## AgBi$_2$I$_3$O$_2$ (P2$_1$/m)
r2SCAN+rVV10 results
unit cell volume (16 atoms): 434.6 Å³

## Ge$_4$SiSn$_5$ (Cm)
PBEsol results
unit cell volume: 560.3 Å³
number of formula units Z: 2

## N$_3$TmW (C2/c)
r2SCAN results
unit cell volume: 594.8 Å³
number of formula units Z: 8

## Ga$_5$PtSc$_3$ (P-62m)
HISS+SOC results
unit cell volume (Z = 1): 155.5 Å³

## In$_3$O$_6$Ti (R3)
PBE results
unit cell volume (hexagonal axes, 30 atoms): 384.0 Å³
volume per atom: 12.80 Å³

## AlGa$_2$SbTe$_6$ (Cm)
r2SCAN+rVV10 results
unit cell volume: 669.2 Å³
number of formula units Z: 2

## Al$_3$CuPd$_2$ (P-3m1)
TM results
unit cell volume: 82.06 Å³
number of formula units Z: 1
volume per atom: 13.68 Å³

## NpO$_6$PmSc (P-31c)
r2SCAN results
unit cell volume (Z = 2): 259.4 Å³
volume per atom: 14.41 Å³

## OPdS$_2$Sr (Cmcm)
r2SCAN results
unit cell volume (20 atoms): 374.4 Å³

## LiTaCoAl (F-43m)
PET-OMat-S+D3(BJ) (machine-learned potential) results
unit cell volume: 202.6 Å³
number of atoms in the cell: 16

## AsBInP (R3m)
PBEsol results
unit cell volume (hexagonal axes, Z = 3): 230.0 Å³

## Br$_4$NbSe$_4$Si (P-1)
LDA results
unit cell volume (Z = 2): 554.0 Å³

## Ge$_2$Ru$_2$Sr (I4/mmm)
r2SCAN results
unit cell volume (10 atoms): 192.7 Å³

## S$_4$Se$_2$Zr$_3$ (P3m1)
rVV10 results
unit cell volume (9 atoms): 216.5 Å³
volume per atom: 24.05 Å³

## Hf2TaSe6 (C2/m)
rev-vdW-DF2 results
unit cell volume: 436.9 Å³
number of atoms in the cell: 18
volume per atom: 24.27 Å³

## PdPt (C2/m)
PET-MAD-S 1.6 (machine-learned potential) results
unit cell volume: 121.2 Å³
number of atoms in the cell: 8

## Co$_4$NbRh (F-43m)
PBEsol results
unit cell volume: 287.0 Å³
number of formula units Z: 4

## Ba3Ge2O4Te3 (R3m)
r2SCAN+rVV10 results
unit cell volume (hexagonal axes, 36 atoms): 934.2 Å³

## HfNb3AuIn (P1)
PET-MAD-S 1.6 (machine-learned potential) results
unit cell volume: 226.3 Å³
number of formula units Z: 2

## Zn2STe (R3m)
Stillinger-Weber (force field) results
unit cell volume (hexagonal axes, 12 atoms): 291.4 Å³
volume per atom: 24.28 Å³

## Ag$_2$BrF (Pmmn)
PBE results
unit cell volume (8 atoms): 159.8 Å³

## Ga$_2$NbTa (Pm)
PBEsol results
unit cell volume: 64.24 Å³
number of formula units Z: 1
volume per atom: 16.06 Å³

## NiRu$_4$ (I4/mmm)
r2SCAN results
unit cell volume: 130.7 Å³
number of atoms in the cell: 10
volume per atom: 13.07 Å³

## Cr$_2$EuO$_{14}$P$_4$ (P-1)
r2SCAN+U results
unit cell volume (Z = 1): 250.3 Å³

## PdSeTe (P3m1)
PBEsol results
unit cell volume: 63.87 Å³
number of atoms in the cell: 3

## Sr3TeO6 (P21/c)
r2SCAN results
unit cell volume: 298.0 Å³
number of atoms in the cell: 20
volume per atom: 14.90 Å³

## NaLiGeF6 (P312)
r2SCAN+D3(BJ) results
unit cell volume (Z = 1): 106.1 Å³

## B$_6$P (R-3m)
vdW-DF-cx results
unit cell volume (hexagonal axes): 368.3 Å³
number of formula units Z: 6

## Cl$_4$F$_2$Rb$_2$Rh (C2/m)
r2SCAN+rVV10 results
unit cell volume: 431.5 Å³
number of atoms in the cell: 18

## AgFeGeO4 (P6222, no. 180)
PBE+U results
unit cell volume (21 atoms): 355.7 Å³

## Sb (C2/m)
vdW-DF-cx results
unit cell volume: 121.5 Å³
number of atoms in the cell: 4

## alpha-cristobalite O$_2$Si
non-SCC DFTB (tight binding) results
unit cell volume (Z = 4): 162.2 Å³